[DFT (PBEsol)] Na2YInO4 in P2/m: volume of the conventional unit cell = 104.4 Å³, number of formula units Z = 1
[DFT (PBEsol)] monoclinic CGe4Si4Ta in Cm: volume of the conventional unit cell (Z = 2) = 378.2 Å³, volume per atom = 18.91 Å³
[r2SCAN+rVV10] tetragonal Bi2O8Pb5 in P4mm: volume of the conventional unit cell (15 atoms) = 314.2 Å³
[DFT (PBEsol)] orthorhombic B4HfNi4Zr in Cmmm: volume of the conventional unit cell = 201.3 Å³, number of formula units Z = 2